Mg₂SnO₄ in C2/m, #12 | r2SCAN | ⟨d_NN⟩ (Sn site, 6-fold coordination): 2.090 Å